PtS2 (platinum(IV) sulfide) [P63mc], T = 600 K by r²SCAN+rVV10 -> median free path of the heat carriers 120 nm, median group velocity of heat-carrying phonons 3.0 km/s, median lifetime of heat-carrying phonons 28 ps
YGeF7 [P21/c], T = 600 K by r2SCAN -> median free path of the heat carriers 13 nm, median group velocity of heat-carrying phonons 3.0 km/s, median lifetime of heat-carrying phonons 3.9 ps
NiInCr4S8 (nickel indium chromium sulfide) [F-43m], T = 600 K by r2SCAN -> median free path of the heat carriers 47 nm, median group velocity of heat-carrying phonons 2.9 km/s, median lifetime of heat-carrying phonons 13 ps
Ba2Ge [Pnma], at 600 K by r2SCAN -> median free path of the heat carriers 5.9 nm, median group velocity of heat-carrying phonons 1.3 km/s, median lifetime of heat-carrying phonons 4.3 ps
CsV3O12Se2 [P63], T = 600 K by r2SCAN -> median free path of the heat carriers 9.0 nm, median group velocity of heat-carrying phonons 1.8 km/s, median lifetime of heat-carrying phonons 4.5 ps
ErTaO4 (erbium tantalate) [C2/c], T = 600 K by r2SCAN -> median free path of the heat carriers 8.8 nm, median group velocity of heat-carrying phonons 2.7 km/s, median lifetime of heat-carrying phonons 3.1 ps
Ce4N2Se3 [C2/c], at 600 K by r2SCAN -> median free path of the heat carriers 13 nm, median group velocity of heat-carrying phonons 2.1 km/s, median lifetime of heat-carrying phonons 5.2 ps
CrN2 (chromium dinitride) [P-6m2], T = 300 K by r2SCAN -> median free path of the heat carriers 170 nm, median group velocity of heat-carrying phonons 6.2 km/s, median lifetime of heat-carrying phonons 24 ps
Al2MnSe2S2 [C2], T = 600 K by r2SCAN -> median free path of the heat carriers 53 nm, median group velocity of heat-carrying phonons 2.5 km/s, median lifetime of heat-carrying phonons 18 ps
Ba2CaCu2ZnO6 [P4/mmm], at 300 K by r2SCAN -> median free path of the heat carriers 7.4 nm, median group velocity of heat-carrying phonons 2.5 km/s, median lifetime of heat-carrying phonons 3.8 ps
Ba3CoRu2O9 (barium cobalt ruthenium oxide) [Cmcm], T = 300 K by r²SCAN+U -> median free path of the heat carriers 23 nm, median group velocity of heat-carrying phonons 2.7 km/s, median lifetime of heat-carrying phonons 8.7 ps
ReCl3 (rhenium(III) chloride) [R-3m], T = 300 K by r²SCAN+rVV10 -> median free path of the heat carriers 32 nm, median group velocity of heat-carrying phonons 1.3 km/s, median lifetime of heat-carrying phonons 18 ps
diopside (calcium magnesium metasilicate), T = 300 K by r2SCAN -> median free path of the heat carriers 22 nm, median group velocity of heat-carrying phonons 4.1 km/s, median lifetime of heat-carrying phonons 5.1 ps
NiCrF6 (nickel chromium fluoride) [R-3], T = 300 K by r²SCAN+U -> median free path of the heat carriers 24 nm, median group velocity of heat-carrying phonons 3.2 km/s, median lifetime of heat-carrying phonons 7.3 ps
Ba3In2P4 [C2/c], at 600 K by r²SCAN+rVV10 -> median free path of the heat carriers 25 nm, median group velocity of heat-carrying phonons 2.1 km/s, median lifetime of heat-carrying phonons 9.1 ps
SnGeSi2 [I-42d], at 300 K by r2SCAN -> median free path of the heat carriers 670 nm, median group velocity of heat-carrying phonons 2.8 km/s, median lifetime of heat-carrying phonons 230 ps